Calculated properties

[r2SCAN meta-GGA] TaV3Si2C2 [P3m1, no. 156], on the lattice of TaV3Ga2C2: resistivity from phonons at 300 K (in the basal plane) = 27.43 μΩ cm, resistivity from phonons at 300 K (along c) = 104.3 μΩ cm, electron-phonon coupling constant λ = 0.613, electrons' mean free path at 300 K = 3.429 nm
[DFT (PBEsol)] PdZn3 [P6_3/mmc, no. 194]: resistivity from phonons at 300 K (in the basal plane) = 8.385 μΩ cm, resistivity from phonons at 300 K (along c) = 6.022 μΩ cm, electron-phonon coupling constant λ = 0.397, electrons' mean free path at 300 K = 12.15 nm
[r2SCAN meta-GGA] MgLuNi2P2 [P-3m1, no. 164]: resistivity from phonons at 300 K (in the basal plane) = 11.34 μΩ cm, resistivity from phonons at 300 K (along c) = 164.8 μΩ cm, electron-phonon coupling constant λ = 0.284, electrons' mean free path at 300 K = 11.01 nm